Simulation summary

Within PBEsol+DMFT, the (101) surface of Ti2Ge (I4/mcm) (3.9 Å film) is found to have an electronic heat capacity coefficient γ of 14.274 mJ/(mol K²).